Calculated properties

Q: What does r²SCAN give for In$_6$Pt$_4$Sr [I$\bar{4}$2m, No. 121]?
A: The 450 nm reflectance is 59 %, the 550 nm reflectance is 55 %, the 633 nm reflectance is 49 % and the 650 nm reflectance is 48 %.